First-principles data

1. Li4VCl6F (R3m): r2SCAN+U shifted to the HSE06 gap refractive index for 589 nm light polarised normal to the c axis 1.68, index of refraction for c-polarized light (589 nm) 1.67
2. NiW2O7 (P1, No. 1): r2SCAN+U+rVV10 mass density 6.92 g/cc, energy above the lowest-energy combination of other phases 174 meV/atom
3. WTeI (F-43m, No. 216), start: r²SCAN, carriers: electrons: G₀W₀@r2SCAN, with spin-orbit coupling where it matters, at 300 K electron DOS effective mass (G0W0) 3.67 m_e
4. glassy (Ga2O3)0.323(In2O3)0.252(ZnO)0.425: r2SCAN+rVV10 (remark: a learned potential made the glass) ρ 5.81 g/cc
5. TbIr3B2 (P6/mmm, No. 191): DFT-r2SCAN highest phonon energy ħω_max 90 meV
6. RbFe2S3 (Cmcm, No. 63): DFT-r2SCAN net spin moment 0.00 Bohr magnetons per atom
7. BaUO2(PO4)F (P2_1/c, No. 14): r2SCAN with spin–orbit coupling energy separation of the spin-split valence bands 0.00 meV, valence-band linear Rashba/Dresselhaus spin-splitting coefficient 0.00 eV Å, conduction-band spin splitting 0.00 meV, k-linear conduction-band spin-splitting coefficient 0.00 eV Å
8. Mg2ZnMoO6 (R3, No. 146): DFT-r2SCAN maximum longitudinal piezoelectric modulus e 2.81 C/m², piezoelectric coefficient d_33 maximized over crystal orientation 21.7 pC/N, highest piezoelectric d constant for shear deformation 26.3 pC/N, hydrostatic charge coefficient d_h (absolute value) 28.6 pC/N, longitudinal g_max 98.9 mV m/N, largest electromechanical coupling k_t² 29.5 %
9. KSrB12 (Fm-3m, No. 225): DFT-r2SCAN DOS at E_F 0.11 per eV per atom
10. CsTlTiI6 (P312, No. 149): r2SCAN+rVV10 calculated smallest direct band-gap energy E_g,dir 1.18 eV, calculated fundamental gap including spin–orbit effects 0.93 eV
11. CoFeF4 (Pnc2, No. 30): r2SCAN+U Néel temperature 51 K, magnetic transition temperature from mean-field theory (MFT) 67 K, Weiss temperature θ_W -58 K, spin wave (SW) bandwidth W_SW 11 meV, highest magnon speed 3.2 km s⁻¹
12. NpFe2Ge2 (I4/mmm, No. 139), (100) facet, 4.0 Å thick film: DFT-PBEsol (remark: doubtful) net spin moment 0.20 Bohr magnetons per atom